{"formula": "orthorhombic diyttrium tritelluride", "sg": "Fddd", "xc": "r2SCAN, on the structure from HSE06", "electronic contribution to the dielectric constant (r2SCAN)": 8.00}